LiGaTiGeO₆ [Cm] / DFT (r2SCAN) / total spin moment 0.00 μB per formula unit